Calculated properties

C28H16N2 (C2/c) by rVV10 (remark: doubtful: the cell isn't fully relaxed) -> cell volume 1837 Å³, number of formula units Z 4, volume per atom 9.984 Å³